First-principles data

According to GW (G0W0@PBE), GeSi$_{3}$ (space group Pmn2$_{1}$) (+1.5% biaxial strain in the (001) plane) (remark: doubtful: the step to a band edge, which was taken from another method's bands, may not hold here) has a computed E$_{g}$^dir of 0.842 eV.

At the HSE06@PBE level, a (010)-oriented surface of InAlO$_{3}$ (space group Cc) (12.3 Å film) shows a computed E$_{g}$^dir of 3.708 eV.